Bi3 Se6 Te1 in P2_1/m; r2SCAN+rVV10; field gradient Vzz (Te) -54.9 ×10²¹ V/m²; field gradient's asymmetry (Te) 0.15
Ga3 Ge4 Pd1 Sr2 in P-4m2; DFT (r2SCAN); field gradient Vzz (Sr) -1.60 ×10²¹ V/m²; field gradient's asymmetry (Sr) 0.86; quadrupole coupling size (Sr) 11.8 MHz; highest NQR line (Sr) 1.85 MHz; field gradient Vzz (Pd) -3.30 ×10²¹ V/m²; field gradient's asymmetry (Pd) 0.00
Br6 Cs2 Ge1 Pb1 in Fm-3m; r2SCAN+rVV10; field gradient Vzz (Cs) 0.00 ×10²¹ V/m²; field gradient Vzz (Pb) 0.00 ×10²¹ V/m²; field gradient Vzz (Ge) 0.00 ×10²¹ V/m²; field gradient Vzz (Br) 24.3 ×10²¹ V/m²; field gradient's asymmetry (Br) 0.00; quadrupole coupling size (Br) 181 MHz
Br2 F1 K1 in P4/mmm; r2SCAN+rVV10; field gradient Vzz (K) 2.74 ×10²¹ V/m²; field gradient's asymmetry (K) 0.00; quadrupole coupling size (K) 4.00 MHz; highest NQR line (K) 2.00 MHz; field gradient Vzz (Br) 100 ×10²¹ V/m²; field gradient's asymmetry (Br) 0.00
Au2 Ga1 Mg1 in P6_3/mmc; DFT (r2SCAN); field gradient Vzz (Mg) -0.31 ×10²¹ V/m²; field gradient's asymmetry (Mg) 0.00; quadrupole coupling size (Mg) 1.47 MHz; highest NQR line (Mg) 0.441 MHz; field gradient Vzz (Ga) 12.4 ×10²¹ V/m²; field gradient's asymmetry (Ga) 0.00
Ba2 Sc1 Se6 Zr1 in Fm-3m; r2SCAN+rVV10; field gradient Vzz (Ba) 0.00 ×10²¹ V/m²; field gradient Vzz (Sc) 0.00 ×10²¹ V/m²; field gradient Vzz (Zr) 0.00 ×10²¹ V/m²; field gradient Vzz (Se) -6.45 ×10²¹ V/m²; field gradient's asymmetry (Se) 0.00
Ag2 S6 Sn1 V3 in P-62m; DFT (r2SCAN); field gradient Vzz (Ag) -6.74 ×10²¹ V/m²; field gradient's asymmetry (Ag) 0.03; field gradient Vzz (Sn) 10.5 ×10²¹ V/m²; field gradient's asymmetry (Sn) 0.06; field gradient Vzz (V) -3.87 ×10²¹ V/m²; field gradient's asymmetry (V) 0.16
BaPtF in R-3m; DFT (r2SCAN); field gradient Vzz (Ba) -10.4 ×10²¹ V/m²; field gradient's asymmetry (Ba) 0.00; quadrupole coupling size (Ba) 59.5 MHz; highest NQR line (Ba) 29.8 MHz; field gradient Vzz (F) -1.02 ×10²¹ V/m²; field gradient's asymmetry (F) 0.00
Al1 Cl6 Na1 V1 in P-31c; r2SCAN+U; field gradient Vzz (Na) -0.25 ×10²¹ V/m²; field gradient's asymmetry (Na) 0.00; quadrupole coupling size (Na) 0.617 MHz; highest NQR line (Na) 0.309 MHz; field gradient Vzz (Al) 0.046 ×10²¹ V/m²; field gradient's asymmetry (Al) 0.08
Ca1 Fe1 O6 Ti2 in P4_2/nmc; r2SCAN+U; field gradient Vzz (Ca) 3.93 ×10²¹ V/m²; field gradient's asymmetry (Ca) 0.42; quadrupole coupling size (Ca) 3.88 MHz; highest NQR line (Ca) 0.816 MHz; field gradient Vzz (Ti) -2.47 ×10²¹ V/m²; field gradient's asymmetry (Ti) 0.58
Ba3Pd4Zn2 in C2/m; DFT (r2SCAN); field gradient Vzz (Zn) 5.90 ×10²¹ V/m²; field gradient's asymmetry (Zn) 0.34; quadrupole coupling size (Zn) 17.4 MHz; highest NQR line (Zn) 5.11 MHz
Al1 Co1 Sc3 in C2/m; DFT (r2SCAN); field gradient Vzz (Co) 3.42 ×10²¹ V/m²; field gradient's asymmetry (Co) 0.77; quadrupole coupling size (Co) 34.7 MHz; highest NQR line (Co) 6.98 MHz; field gradient Vzz (Al) 1.35 ×10²¹ V/m²; field gradient's asymmetry (Al) 0.60
Pt1 Sr1 Zn2 in R-3m; DFT (r2SCAN); field gradient Vzz (Sr) -4.20 ×10²¹ V/m²; field gradient's asymmetry (Sr) 0.00; quadrupole coupling size (Sr) 31.0 MHz; highest NQR line (Sr) 5.17 MHz; field gradient Vzz (Zn) 10.0 ×10²¹ V/m²; field gradient's asymmetry (Zn) 0.00
Ag5 F8 Sr1 in I-4m2; DFT (r2SCAN); field gradient Vzz (Sr) 6.75 ×10²¹ V/m²; field gradient's asymmetry (Sr) 0.00; quadrupole coupling size (Sr) 49.8 MHz; highest NQR line (Sr) 8.29 MHz
Al1 Fe1 Ga1 in Pmmm; DFT (r2SCAN); field gradient Vzz (Al) 6.30 ×10²¹ V/m²; field gradient's asymmetry (Al) 0.27; quadrupole coupling size (Al) 22.3 MHz; highest NQR line (Al) 6.61 MHz
Ga1 Hf1 Ti1 Zn1 in I-4m2; DFT (r2SCAN); field gradient Vzz (Ga) -5.62 ×10²¹ V/m²; field gradient's asymmetry (Ga) 0.03; quadrupole coupling size (Ga) 23.2 MHz; highest NQR line (Ga) 11.6 MHz
B6 Co12 Tm1 in R-3m; DFT (r2SCAN); field gradient Vzz (B) 0.75 ×10²¹ V/m²; field gradient's asymmetry (B) 0.68; quadrupole coupling size (B) 0.736 MHz; highest NQR line (B) 0.395 MHz
C12H14Cl2N2Zn in C2/c; r2SCAN+rVV10; field gradient Vzz (N) -5.10 ×10²¹ V/m²; field gradient's asymmetry (N) 0.51; quadrupole coupling size (N) 2.52 MHz; highest NQR line (N) 2.21 MHz; field gradient Vzz (Zn) -2.07 ×10²¹ V/m²; field gradient's asymmetry (Zn) 0.68
Br1 Cl1 O2 Sr2 Zn1 in I4mm; DFT (r2SCAN); field gradient Vzz (Cl) 0.51 ×10²¹ V/m²; field gradient's asymmetry (Cl) 0.00; quadrupole coupling size (Cl) 1.00 MHz; highest NQR line (Cl) 0.500 MHz
Cm2SiI2 in P-3m1; r2SCAN+rVV10; field gradient Vzz (Si) -0.48 ×10²¹ V/m²; field gradient's asymmetry (Si) 0.00; field gradient Vzz (I) 1.26 ×10²¹ V/m²; field gradient's asymmetry (I) 0.00; quadrupole coupling size (I) 21.0 MHz; highest NQR line (I) 6.31 MHz
Fe1 Mo1 Si1 in Pnma; DFT (r2SCAN); field gradient Vzz (Si) -0.25 ×10²¹ V/m²; field gradient's asymmetry (Si) 0.68
F9 K5 O4 U2 in C2/c; DFT (r2SCAN); field gradient Vzz (U) 95.2 ×10²¹ V/m²; field gradient's asymmetry (U) 0.30
TlNbH2Cl8 in P-1; r2SCAN+rVV10; field gradient Vzz (Tl) -2.46 ×10²¹ V/m²; field gradient's asymmetry (Tl) 0.74; field gradient Vzz (Nb) 3.05 ×10²¹ V/m²; field gradient's asymmetry (Nb) 0.73; quadrupole coupling size (Nb) 23.6 MHz; highest NQR line (Nb) 3.76 MHz
Ba2 O4 V1 in I4/mmm; r2SCAN+U; field gradient Vzz (Ba) -1.68 ×10²¹ V/m²; field gradient's asymmetry (Ba) 0.00; quadrupole coupling size (Ba) 9.60 MHz; highest NQR line (Ba) 4.80 MHz; field gradient Vzz (V) 1.22 ×10²¹ V/m²; field gradient's asymmetry (V) 0.00